DFT results

| crystal | symmetry | measured | theory | shear elastic modulus [GPa] | E [GPa] | Poisson ratio | mass density [g/cm^3] | bulk modulus B [GPa] | A_U |
|---|---|---|---|---|---|---|---|---|---|
| monoclinic Ru2Si | #12 | Ru2Si (orthorhombic, Pnma): density = 9.75 g/cm³ | r2SCAN | 147 | 376 | 0.28 | 9.85 | 283 | 0.10 |